Simulation summary

Be$_{3}$Se$_{4}$Zn (space group Pmn2$_{1}$) / r2SCAN+rVV10 / cell volume 292.8 Å³ / number of formula units Z 2
BiO$_{6}$Pb$_{2}$V (space group P4/mmm) / MACE-MPA-0 (machine-learned potential) (remark: not the ground state) / cell volume (10 atoms) 147.7 Å³
IrRh$_{5}$Ti$_{2}$ (space group I4/mmm) / BEEF-vdW / cell volume (Z = 2) 231.2 Å³ / volume per atom 14.45 Å³
CuI$_{5}$Na$_{4}$ (space group R$\bar{3}$m) / DFT-PBEsol / cell volume (hexagonal axes) 904.2 Å³ / number of atoms in the cell 30
Fe$_{2}$Ni$_{9}$Pt (space group P4/mmm) / PET-OMat-S (machine-learned potential) / cell volume 136.6 Å³ / number of formula units Z 1
CaNi$_{4}$Sb$_{2}$ (space group R$\bar{3}$m) / DFT-r2SCAN / cell volume (hexagonal axes, Z = 3) 358.3 Å³
VOCl2Br (space group C2/m) / PET-OMAD-S+D3(BJ) (machine-learned potential) / cell volume (20 atoms) 396.5 Å³ / volume per atom 19.82 Å³
Mg$_{2}$O$_{3}$Sr (space group Immm) / MACE-MPA-0 (machine-learned potential) / cell volume (12 atoms) 150.9 Å³
Si3B10C (space group Cm) / DFT-r2SCAN / cell volume 269.1 Å³ / number of formula units Z 2
FeSi-type manganese silicide / r2SCANh / cell volume (8 atoms) 96.56 Å³
AgKO (space group I4/mmm) / DFT-PBEsol / cell volume 518.9 Å³ / number of formula units Z 8
As$_{4}$Ga$_{5}$In$_{3}$P$_{4}$ (space group Cm) / DFT-PBEsol / cell volume 744.2 Å³ / number of formula units Z 2
C$_{2}$Ti$_{3}$ MXene (space group P6$_{3}$/mmc) / GFN1-xTB (tight binding) / cell volume 122.7 Å³ / number of atoms in the cell 10 / volume per atom 12.27 Å³
zinc-blende ZnTe / DFT-PBE / cell volume (8 atoms) 234.3 Å³
β-elemental tin (space group I4$_{1}$/amd) / PET-OMat-S (machine-learned potential) / cell volume (4 atoms) 113.9 Å³
Cl$_{6}$SnTl$_{2}$Zn (space group P1) / r2SCAN+rVV10 / cell volume 285.4 Å³ / number of atoms in the cell 10